GeSi (I-4m2) / PET-OMAD-S (machine-learned potential) / cell volume V 66.51 Å³ / number of formula units Z 2 / volume per atom 16.63 Å³
AgAuIn2O4 (P-6m2) / PBEsol / volume of the conventional unit cell (8 atoms) 117.1 Å³ / volume per atom 14.64 Å³
AgBiSe2 (Fdd2) / r2SCAN+D4 / volume of the unit cell 799.0 Å³ / number of formula units Z 8
LuRu (Pm-3m) / PBE / volume of the unit cell 37.20 Å³ / number of formula units Z 1
open-framework Si (Si24) / r2SCAN / conventional cell volume 519.6 Å³ / number of atoms in the cell 24 / volume per atom 21.65 Å³
Fe5Pt4Ni (P4/mmm) / PET-OMat-S (machine-learned potential) / unit cell volume 134.7 Å³ / number of atoms in the cell 10
CaTeF6 (C2/m) / r2SCAN (remark: doubtful: two programs disagree under PBEsol) / unit cell volume (16 atoms) 304.1 Å³
W (Im-3m) / PBEsol / unit cell volume 31.47 Å³ / number of atoms in the cell 2
LaMgNi2 (R-3m) / HSE12s+SOC / cell volume (hexagonal axes) 232.5 Å³ / number of formula units Z 3
SbTh (Fm-3m) / r2SCAN+rVV10 / unit-cell volume (Z = 4) 256.2 Å³ / volume per atom 32.02 Å³
CaI2 (Pnnm) / PET-MAD-S 1.6 (machine-learned potential) / unit cell volume (Z = 2) 248.7 Å³
BaGa (Imma) / N12 / conventional cell volume 241.7 Å³ / number of formula units Z 4
AlHf5Zn4 (P4/mmm) / r2SCAN / unit-cell volume (10 atoms) 178.3 Å³
HfS3TeZr (Cm) / vdW-DF2 / volume of the conventional unit cell 333.6 Å³ / number of formula units Z 2
Ca3SrO4 (Cmmm) / rigid-ion Morse (force field) / cell volume V (16 atoms) 230.6 Å³
beta1-NiZn (P4/mmm) / PBEsol / unit cell volume (Z = 1) 23.03 Å³